First-principles data

Within r2SCAN+rVV10, the V2C (111) (ζ-Fe2N type)–Cu (001) interface is found to have a separation work of 3.31 J/m², a work of adhesion (lesser of the work of separation and twice the metal surface energy) of 3.31 J/m², a Young–Dupré contact angle of 50 deg and an equilibrium interface separation deq of 1.22 Å.
Within r2SCAN+rVV10, the Zr2Si (001)/Fe3Al (100) interface is found to have an ideal work of separation (W_sep) of 4.62 J/m², a shortest interfacial contact distance of 2.40 Å and a contact potential difference Φ(Zr2Si) − Φ(Fe3Al) of 0.30 eV.
the Ni3N (0001)/Cu (111) interface was studied in r2SCAN+rVV10, where its ideal work of separation (W_sep) equals 4.34 J/m², its shortest interfacial contact distance equals 2.48 Å and its contact potential difference Φ(Ni3N) − Φ(Cu) equals 0.565 eV.
Within r2SCAN+rVV10, the Pt2Si3 (0001)/HgF2 (111) interface (remark: this method failed a lab check: work of separation) is found to have an ideal work of separation (W_sep) of 2.33 J/m².
the HfO2 (110) (polar orthorhombic hafnia structure)–Pt3Sn (111) interface was studied in r2SCAN+rVV10 (remark: this method failed a lab check: a work of adhesion's change between two substrates), where its separation work equals 1.56 J/m², its work of adhesion (lesser of the work of separation and twice the metal surface energy) equals 1.56 J/m² and its Young–Dupré contact angle equals 95 deg.
the CsAu (110)/BaSnO3 (110) interface, fit 4 was studied in r2SCAN+rVV10, where its ideal work of separation (W_sep) equals 0.996 J/m², its shortest interfacial contact distance equals 2.67 Å and its dipole potential step across the interface equals -2.46 eV.
Within r2SCAN+rVV10, Au(111) on Bi2O3(010) (bismite structure) (remark: this method failed a lab check: a work of adhesion's change between two substrates) is found to have a separation work of 0.59 J/m², a work of adhesion (lesser of the work of separation and twice the metal surface energy) of 0.59 J/m² and a Young–Dupré contact angle of 121 deg.
the HfRu (110)/CaCN2 (01-12) interface was studied in r2SCAN+rVV10 (remark: this method failed a lab check: work of separation), where its ideal work of separation (W_sep) equals 1.15 J/m².
the Ti3Al (0001)/Ga (001) interface was studied in r2SCAN+rVV10, where its ideal work of separation (W_sep) equals 3.03 J/m², its shortest interfacial contact distance equals 2.54 Å and its contact potential difference Φ(Ti3Al) − Φ(Ga) equals 0.08 eV.
the AuSn4 (001)/Ca2SnO4 (010) interface was studied in r2SCAN+rVV10 (remark: this method failed a lab check: work of separation), where its ideal work of separation (W_sep) equals 1.04 J/m².
Within r2SCAN+rVV10, the AlInAs2 (100) [zincblende (110)]/KI (110) interface is found to have an ideal work of separation (W_sep) of 0.302 J/m², a shortest interfacial contact distance of 3.14 Å and a dipole potential step across the interface of 1.40 eV.
Within r2SCAN+rVV10, the MoB2 (10-14)/Gd2BiO2 (103) interface is found to have an ideal work of separation (W_sep) of 1.60 J/m², a shortest interfacial contact distance of 1.49 Å and a contact potential difference Φ(MoB2) − Φ(Gd2BiO2) of 1.10 eV.